Calculated properties

r²SCAN gives Sc$_{3}$InO (Cmcm) an average partial charge on scandium by Bader partitioning of 1.19 e, an average partial charge on indium by Bader partitioning of -2.05 e and an average partial charge on oxygen by Bader partitioning of -1.52 e. r²SCAN gives Mg2BiSe (R-3m) a V$_{zz}$(Mg) of -0.63 ×10²¹ V/m², an EFG asymmetry (Mg) of 0.00, an abs(C$_{Q}$) for Mg of 3.05 MHz, a frequency of the uppermost Mg NQR line of 0.914 MHz, a V$_{zz}$(Bi) of -56.7 ×10²¹ V/m² and an EFG asymmetry (Bi) of 0.00. r2SCAN+rVV10 with HSE06 band edges gives Pbcn AlTaO4(010) on P42/mnm FeF2(001) a valence band lineup (AlTaO$_{4}$ measured from FeF$_{2}$) of -1.48 eV and a conduction band lineup (AlTaO$_{4}$ measured from FeF$_{2}$) of -0.209 eV. r²SCAN gives LaNi$_{2}$Si$_{2}$ (I4/mmm) a CIELAB lightness of 70, a redness (a*) of 1, a colour coordinate b* of 0.00 and a CIELAB chroma of 2. r2SCAN+rVV10 predicts that CdBe$_{2}$Se$_{3}$ (Fdd2) has a volumetric mass density of 5.00 g/cc, a signed distance to the hull of all other phases (positive above) of 46 meV atom⁻¹ and an energy of cohesion of 3.69 eV/atom. HSE06 gives HoScS$_{3}$ (Pnma) (remark: 4f levels left out) a calculated band gap of 2.72 eV. r2SCAN+rVV10 gives Cmce BaB2Se6(001) on F-43m GaN(110) an interfacial work of separation of 0.56 J m-2, a shortest distance across the interface of 2.52 Å and an interfacial dipole energy of -0.45 eV. HSE06 predicts that Li$_{3}$Mn$_{4}$PaO$_{12}$ (Im$\bar{3}$) has a max abs(m) in Mn atomic spheres of 2.60 Bohr magnetons. r²SCAN predicts that Zr$_{2}$CuGe$_{4}$ (Cmcm) has an electron occupation of the 4p subshell per germanium atom of 2.8 and a mean energy of the filled germanium 4p states measured from the Fermi level of -3.32 eV. HSE06 predicts that a Br$_{Te}$ center (4-fold site) in Tl$_{2}$Te$_{3}$ (dithallium tritelluride) (C2/m) (1 out of 18) (remark: doubtful: it includes the strain energy of another functional's geometry) has a substitution energy E$_{sub}$ of -0.38 eV. r²SCAN predicts that Ca$_{8}$MgAu$_{2}$ (C2/m) has a luminous transmittance T$_{lum}$ for a 10 nm thin film of 52 %, a width of the photon-energy range with hyperbolic dispersion of 0.00 eV and a mean interband ε″ (800–2500 nm) of 38. HSE06 gives MgMo$_{2}$O$_{4}$ (Fd$\bar{3}$m) (12 GPa) a lowest optical phonon frequency at Γ (imaginary shown as negative) of -732.9 cm^-1. r2SCAN+rVV10 predicts that SiTe$_{2}$ (silicon ditelluride) (I2$_{1}$3) has a calculated band gap of 1.65 eV. r2SCAN + SOC predicts that Nb$_{2}$Fe$_{3}$Sn (P6$_{3}$/mmc) has a m$_{L}$(Nb) with spins along the a direction of -0.008 Bohr magnetons. r²SCAN predicts that Sr$_{5}$AuIn$_{4}$ (P4/mmm) has an ε″ (interband, 3 eV) of 6.1 and an ε″ (interband, 5 eV) of 4.4. r2SCAN with HSE06 band edges gives crystalline Mo$_{3}$WN$_{4}$ in contact with amorphous ZrO$_{2}$ (remark: a learned potential made the glass; doubtful) a p-SBH of 3.571 eV. HSE06 gives Magnéli phase V$_{5}$O$_{9}$ (remark: the magnetic order is undecided) a maximum local magnetic moment of 1.52 Bohr magnetons, a μ_0M_s of 0.58 T and an energy of the lowest non-ferromagnetic order relative to the ferromagnetic state of 0.0 meV per magnetic atom. r2SCAN + SOC gives electrons in the conduction band of O3-NaScO$_{2}$ a Seebeck coefficient at room temperature and a carrier concentration of 1e+18 cm⁻³ of -624 uV/K, a Seebeck coefficient at room temperature and a carrier concentration of 1e+19 cm⁻³ of -426 uV/K, a Seebeck coefficient at room temperature and a carrier concentration of 1e+20 cm⁻³ of -234 uV/K and a Seebeck coefficient at room temperature and a carrier concentration of 1e+21 cm⁻³ of -82 uV/K. r2SCAN+rVV10 gives non-crystalline SiO$_{2}$-La$_{2}$O$_{3}$-Al$_{2}$O$_{3}$ (molar ratio 80.2:12:7.8) (remark: a learned potential made the glass) a clamped-ion relative permittivity of 2.60 and a static dielectric constant ε$_{0}$ of 7.67. r2SCAN+U predicts that Ca$_{5}$Cu$_{2}$Ir$_{2}$O$_{12}$ (P1) has an average QTAIM atomic volume of Ca of 11.7 Å^3, an average QTAIM atomic volume of Cu of 11.4 Å^3, an average QTAIM atomic volume of Ir of 11.1 Å^3 and an average QTAIM atomic volume of O of 13.7 Å^3. r2SCAN+U gives AgMgCo2F8 (Amm2) an electron occupation of the 4d subshell per silver atom of 9.4, an occupied Ag 4d band center relative to the valence band maximum of -2.36 eV, an electron occupation of the 3d subshell per cobalt atom of 7.1, an occupied Co 3d band center relative to the valence band maximum of -2.53 eV, an electron occupation of the 2p subshell per fluorine atom of 5.7 and an occupied F 2p band center relative to the valence band maximum of -3.86 eV. r²SCAN predicts that Rb$_{2}$Ca$_{2}$SbBi (P4mm) (-3% uniaxial strain parallel to [100]) has a lowest optical phonon frequency at Γ (imaginary shown as negative) of 46.67 cm^-1, a relative permittivity ε$_{r}$ (electronic contribution, averaged over directions) of 5.716 and a zero-frequency electronic refractive index (directional average) of 2.391. r2SCAN+rVV10 predicts that FeCo(110) (Pm$\bar{3}$m)/MgO(100) (Fm$\bar{3}$m), coincidence cell 2 has a shortest distance across the interface of 2.24 Å and an interfacial dipole energy of 2.04 eV. r²SCAN predicts that Mn$_{6}$CoRu (C2/m) has an atomic volume of 13.4 Å3/atom. r²SCAN gives La3Ni2Sn2 (Immm) a ρ × λ (worst axis) of 68.6 ×10⁻¹⁶ Ω m². r²SCAN predicts that Zn3CrN4 (Pmn21) has a refractive index for light polarized along the a axis of 2.958, a n$_{b}$ of 2.895 and a refractive index for polarisation parallel to the c-axis of 3.019. r2SCAN+rVV10 gives the CsCeCuTe$_{4}$ (0 0 1) surface (P4/nmm) a surface energy of 0.44 J m-2. HSE06 gives a N$_{i}$ center in BeGeN$_{2}$ (Pna2$_{1}$) an ε(-3/-1) − E$_{v}$ of 4.85 eV and an E$_{c}$ − ε(-3/-1) of 0.17 eV. r²SCAN predicts that TiNb5Rh6 (Immm) has an average QTAIM atomic volume of Ti of 8.9 Å^3, an average QTAIM atomic volume of Nb of 13.7 Å^3 and an average QTAIM atomic volume of Rh of 18.3 Å^3. GGA-PBEsol gives 6H-ZnS (P63mc) a lowest optical phonon frequency at Γ (imaginary shown as negative) of 42.92 cm^-1, a relative permittivity ε$_{r}$ (electronic contribution, averaged over directions) of 6.041, a zero-frequency electronic refractive index (directional average) of 2.458 and a birefringence Δn (n$_{e}$ − n$_{o}$) of 0.008. As measured, ZnS (phase not stated) has an electronic permittivity of 5.13 (single crystal, square of refractive index extrapolated to long wavelength, prism refraction) and a refractive index of 2.4 (Ag-activated). As measured, ZnS (wurtzite, P63mc) has a size of the birefringence of 0.004 (single crystal, at 1400 nm). revPBE gives Re$_{4}$Si$_{7}$ (Cm) an a of 23.340 Å, a b-axis lattice constant of 3.167 Å, a unit-cell parameter c of 8.363 Å and a β of 92.82 °. r²SCAN gives La$_{2}$MnNi$_{4}$Ge$_{3}$ (P$\bar{4}$m2) (remark: metallic, and in good metals electrons carry most of the heat) a K/G of 2.71, a v$_{l}$ of 4.75 km s⁻¹, a shear sound velocity of 2.36 km s⁻¹, an average speed of sound of 2.65 km s⁻¹, a characteristic Debye temperature Θ of 307 K and a glass limit of κ$_{lat}$ of 0.79 W/(m K).